| crystal | symmetry | functional | result |
|---|---|---|---|
| LaPd2B2C | I4/mmm | r²SCAN | free-carrier plasma energy without interband screening 4.81 eV; minimum unscreened plasma energy over polarizations 4.25 eV; ħω of the lowest plasmon 12.22 eV; opaque-surface solar absorptance α_sol 49 %; width of the hyperbolic region 0.19 eV |
| Zr2ZnIn3 | Cmmm | r²SCAN | free-carrier plasma energy without interband screening 4.25 eV; minimum unscreened plasma energy over polarizations 3.57 eV; ħω of the lowest plasmon 13.58 eV; opaque-surface solar absorptance α_sol 46 %; daylight transmittance of a 10 nm film 21 %; width of the hyperbolic region 0.00 eV |